Calculated properties

MnCo2Al4 [R-3m]; DFT (r2SCAN); density 5.03 g/cm³; energy above competing phases 21 meV/atom; cohesive energy 4.28 eV/atom; states at Fermi level 0.33 per eV per atom
CLiNiRh₂ [P4/mmm, no. 123]; DFT (r2SCAN); density 7.922 g/cm³; mean distance to the nearest neighbour 2.089 Å; lattice constant a 3.998 Å; lattice constant c 3.717 Å; mean distance from the Li site to its 12 nearest neighbours 2.762 Å